First-principles data

Crystal & Symmetry & Functional & Unit cell volume [Å³] & Number of formula units Z & Volume per atom [Å³] \\
\hline
tetragonal GaAlSb$_{2}$ & P-4m2, No. 115 & PET-OMAD-S (machine-learned potential) & 230.6 & 2 & 28.82 \\